DFT results

Task: estimate the r2SCAN result for Ca3PrPd4 in P4/mmm.
Answer: mean atomic volume 22 Å³/atom

Task: estimate the r²SCAN+U result for Rb2LiCoF6 in Fm-3m.
Answer: mean atomic volume 14 Å³/atom